DFT results

Crystal  Space group  Functional  Result
Zn₂P₂Se₆ (zinc phosphorus triselenide)  No. 148  r2SCAN+rVV10  unit cell volume (hexagonal axes) 683.1 Å³; number of atoms in the cell 30; volume per atom 22.77 Å³
LaNi4Au8  I4/mmm  r2SCAN meta-GGA  unit cell volume 432.1 Å³; number of atoms in the cell 26
Sc₃GaN₄  No. 69  r2SCAN meta-GGA  unit cell volume (64 atoms) 701.4 Å³; volume per atom 10.96 Å³
W₄C₃  No. 166  vdW-DF-cx  unit cell volume (hexagonal axes, 21 atoms) 236.9 Å³
MgZnS₂  No. 122  r2SCAN+rVV10  unit cell volume 334.4 Å³; number of formula units Z 4; volume per atom 20.90 Å³
V₃Nb₅  No. 123  HSE06 hybrid DFT  unit cell volume (Z = 1) 128.6 Å³; volume per atom 16.08 Å³
Pb2BiO2(AsO4)  Cmc21  r2SCAN meta-GGA  unit cell volume 660.8 Å³; number of atoms in the cell 40; volume per atom 16.52 Å³
MnCo2Ga3  P4/mmm  r2SCAN meta-GGA  unit cell volume 74.40 Å³; number of atoms in the cell 6; volume per atom 12.40 Å³
Cd3HgSe4  P-43m  r2SCAN+D3(BJ)  unit cell volume 228.4 Å³; number of formula units Z 1
SnCSi  No. 12  DFT (PBEsol)  unit cell volume 203.9 Å³; number of formula units Z 4; volume per atom 16.99 Å³
Rb₂Cd₂OSe₂  No. 2  MACE-MPA-0 (machine-learned potential)  unit cell volume 197.4 Å³; number of formula units Z 1
EuBeTaO₅  No. 15  r2SCAN meta-GGA  unit cell volume (32 atoms) 374.7 Å³; volume per atom 11.71 Å³